Calculated properties

## α-alane (aluminum hydride), at 10 GPa
GLLB-SC results
reciprocal of the direction-averaged inverse hole effective mass: 0.797 m_0

## Pb₃GeSn₂ (Imm2), +4.5% biaxial strain in the (010) plane
PBE results
volume: 40.7 Å³/atom

## (AsCl₃)(AsOCl₃) (P1̄)
PBE+D3 results
calculated direct band gap: 1.93 eV

## NbMoHfC (P6̄m2)
r2SCAN results
wavenumber of the lowest-lying optical phonon at the Brillouin zone centre (negative if imaginary): -51.18 1/cm

## VSCl (P-3m1)
r2SCAN+rVV10 results
remark: the magnetic order is undecided
maximum local magnetic moment: 1.73 μB
net magnetization: 0.39 T
energy advantage of parallel spin alignment over the best alternative arrangement: 0.0 meV per magnetic atom

## Sc₂NiGe (Pmn2₁)
PBE results
volume: 18.1 Å³/atom

## Na₂MgZnAs₂ (P4̄m2)
PET-OMAD-S (machine-learned potential) results
shear sound speed (polycrystalline): 2.404 km/s
Debye temperature ΘD from the average sound velocity: 287.2 K

## cubic potassium tantalate, -3% uniaxial strain along [001]
PBEsol results
wavenumber of the lowest-lying optical phonon at the Brillouin zone centre (negative if imaginary): -116.2 1/cm

## HfNb₂N₃ (I4/mmm)
PBEsol results
wavenumber of the lowest-lying optical phonon at the Brillouin zone centre (negative if imaginary): 110.0 1/cm

## GaAlSb₂ (P4̄m2), -1.2% biaxial strain in the (001) plane
r2SCAN results
conduction-band effective mass: 0.13 m_0

## Cr₃NiSb₄ (P3̄m1), (101̄0) surface plane, 6.8 Å film
PBEsol results
average nearest-neighbor distance ⟨dNN⟩: 2.604 Å
film thickness measured between the outermost atomic centers: 5.733 Å
smallest interatomic separation: 2.519 Å

## Li₂(HF)₂(HF₂)₂·H₂O (C2), orbitals: F H Li O
r2SCAN+rVV10 results
E_exf: 8.0 meV Å⁻²
F s-projected share of the highest occupied states of the isolated monolayer: 0.0 %
monolayer VBM F(p) fraction: 15 %
H s-projected share of the highest occupied states of the isolated monolayer: 0.0 %
Li s-projected share of the highest occupied states of the isolated monolayer: 1 %
O s-projected share of the highest occupied states of the isolated monolayer: 0.0 %